Calculated properties

[SevenNet-0 (machine-learned potential)] monoclinic In2GaBP4 [Pm, no. 6]: unit cell volume = 163.6 Å³, number of atoms in the cell = 8
[HSE06] monoclinic Rb2Ta2MoTeO12 [C2, no. 5]: unit-cell volume = 549.7 Å³, number of atoms in the cell = 36